P-3m1 Rb2PtC2 (10-10) on top of F-43m BP (110) by r2SCAN+rVV10 with HSE06 band edges => valence band lineup (Rb2PtC2 measured from BP) 1.21 eV, conduction band lineup (Rb2PtC2 measured from BP) 0.75 eV
Fm-3m HfO2 (110) on top of F-43m AlAs (110) by r2SCAN+rVV10 with HSE06 band edges => valence band lineup (HfO2 measured from AlAs) -3.28 eV, conduction band lineup (HfO2 measured from AlAs) 0.168 eV
P42/mnm MgF2(101) on P63/mmc MoS2(0001) by r2SCAN+rVV10 with HSE06 band edges => valence band lineup (MgF2 measured from MoS2) -4.59 eV, conduction band lineup (MgF2 measured from MoS2) 3.59 eV
Fm-3m Rb2O (111) on top of P-3m1 Ge2Sb2Te5 (0001) by r2SCAN+rVV10 with HSE06 band edges => valence band lineup (Rb2O measured from Ge2Sb2Te5) -0.32 eV, conduction band lineup (Rb2O measured from Ge2Sb2Te5) 2.10 eV